First-principles data

[MACE-MPA-0 (machine-learned potential)] SrRhGa (P4/nmm), +1.5% biaxial strain in the (001) plane: minimum optical phonon frequency ω_min at the Γ point (imaginary modes negative) = 85.97 1/cm
[DFT-PBEsol] Au3BiTe4 (C2/m): minimum optical phonon frequency ω_min at the Γ point (imaginary modes negative) = -38.85 1/cm
[HSE12] In2Al2PAs3 (P-4m2), under biaxial strain of -1% in the (110) plane: minimum optical phonon frequency ω_min at the Γ point (imaginary modes negative) = 61.73 1/cm
[DFT-PBEsol] In2Ga3As4Sb (R3m), under biaxial strain of -2% in the (0001) plane: minimum optical phonon frequency ω_min at the Γ point (imaginary modes negative) = 25.19 1/cm
[DFT-HSE06] ScInS2 (P6_3/mmc), (0001) biaxial strain, ε∥ = -4.5%, ε⊥ = 0: minimum optical phonon frequency ω_min at the Γ point (imaginary modes negative) = 35.60 1/cm
[DFT-r2SCAN] ScGa3N3As (P3m1): minimum optical phonon frequency ω_min at the Γ point (imaginary modes negative) = 57.25 1/cm
[DFT-HSE06] Ta2Li (P2_1/m), under 15 GPa pressure: minimum optical phonon frequency ω_min at the Γ point (imaginary modes negative) = 66.14 1/cm
[MACE-MPA-0 (machine-learned potential)] Mg5Co6Al (Immm): minimum optical phonon frequency ω_min at the Γ point (imaginary modes negative) = 30.29 1/cm
[MACE-MPA-0 (machine-learned potential)] ScZrIr2 (P4/mmm) (remark: doubtful: it relaxed to a cell whose proportions differ from the given one's by over 8%): minimum optical phonon frequency ω_min at the Γ point (imaginary modes negative) = 74.92 1/cm
[MACE-MPA-0 (machine-learned potential)] NbW6 (R-3m): minimum optical phonon frequency ω_min at the Γ point (imaginary modes negative) = 135.4 1/cm
[DFT-PBEsol] Rb3SO4F (P-43m): minimum optical phonon frequency ω_min at the Γ point (imaginary modes negative) = 22.25 1/cm, direction-averaged optical dielectric constant = 2.266, directionally averaged long-wavelength refractive index = 1.506, refractive index difference ne − no = 0.000
[PET-OMat-S (machine-learned potential)] CaYIr4 (F-43m), +3% biaxial strain in the (001) plane, other dimensions held: minimum optical phonon frequency ω_min at the Γ point (imaginary modes negative) = 39.01 1/cm
[DFT-r2SCAN] MgCd4SeTe4 (Imm2): minimum optical phonon frequency ω_min at the Γ point (imaginary modes negative) = 30.35 1/cm
[vdW-DF-cx] Ir2InGa (P4/mmm): minimum optical phonon frequency ω_min at the Γ point (imaginary modes negative) = 74.74 1/cm
[DFT-r2SCAN] Ir3Cu (Pmmm): minimum optical phonon frequency ω_min at the Γ point (imaginary modes negative) = 115.9 1/cm, electron-phonon coupling parameter = 0.361, electronic MFP λe (T = 300 K) = 6.431 nm
[DFT-PBEsol] Au2HgGeS4 (I-42m): minimum optical phonon frequency ω_min at the Γ point (imaginary modes negative) = -26.38 1/cm
[DFT-HSE06] Hf2CrN (R-3m): minimum optical phonon frequency ω_min at the Γ point (imaginary modes negative) = 96.67 1/cm
[DFT-PBEsol] YZnGa2Al4 (P4/mmm): minimum optical phonon frequency ω_min at the Γ point (imaginary modes negative) = 72.21 1/cm
[DFT-PBEsol] GaAl4PAs4 (Imm2), at 3 GPa: minimum optical phonon frequency ω_min at the Γ point (imaginary modes negative) = 70.98 1/cm, direction-averaged optical dielectric constant = 9.654, directionally averaged long-wavelength refractive index = 3.107
[DFT-r2SCAN] LiCaBO3 (P-1): minimum optical phonon frequency ω_min at the Γ point (imaginary modes negative) = 109.0 1/cm, direction-averaged optical dielectric constant = 2.739, directionally averaged long-wavelength refractive index = 1.655
[PET-OMAD-S (machine-learned potential)] Y2Ir2In (Immm), +1.5% biaxial strain in the (100) plane: minimum optical phonon frequency ω_min at the Γ point (imaginary modes negative) = 85.30 1/cm
[DFT-PBEsol] Li2GaRhO4 (P2/m), on the lattice of Li2InRhO4 (remark: doubtful: two programs disagree under PBEsol): minimum optical phonon frequency ω_min at the Γ point (imaginary modes negative) = -29.32 1/cm
[PET-OMAD-S (machine-learned potential)] LaPt3Al2 (P6/mmm): minimum optical phonon frequency ω_min at the Γ point (imaginary modes negative) = -36.71 1/cm
[DFT-r2SCAN] PdPt3Zn4 (P4/mmm), lattice fixed to that of PdAu3Zn4: minimum optical phonon frequency ω_min at the Γ point (imaginary modes negative) = 48.92 1/cm
[DFT-r2SCAN] Ga3Al2N4P (R3m), under biaxial strain of -0.5% in the (10-10) plane: minimum optical phonon frequency ω_min at the Γ point (imaginary modes negative) = 71.21 1/cm
[DFT-PBEsol] L21 FeCo2In: minimum optical phonon frequency ω_min at the Γ point (imaginary modes negative) = 181.1 1/cm
[DFT-PBEsol] Rb2NbMnF6 (Fm-3m): minimum optical phonon frequency ω_min at the Γ point (imaginary modes negative) = 51.48 1/cm
[DFT-HSE06] Ca2LaLu (P4mm): minimum optical phonon frequency ω_min at the Γ point (imaginary modes negative) = 78.36 1/cm
[MACE-MPA-0 (machine-learned potential)] AgAu2AsS4 (Pmn2_1): minimum optical phonon frequency ω_min at the Γ point (imaginary modes negative) = 22.03 1/cm
[DFT-PBEsol] BaTa2As2O11 (R-3m): minimum optical phonon frequency ω_min at the Γ point (imaginary modes negative) = -71.62 1/cm, direction-averaged optical dielectric constant = 3.953, directionally averaged long-wavelength refractive index = 1.988, refractive index difference ne − no = -0.104
[DFT-r2SCAN] LuScCu2O2Se2 (P4mm): minimum optical phonon frequency ω_min at the Γ point (imaginary modes negative) = 41.59 1/cm
[SevenNet-0 (machine-learned potential)] CdBi2HfO6 (R3): minimum optical phonon frequency ω_min at the Γ point (imaginary modes negative) = 73.75 1/cm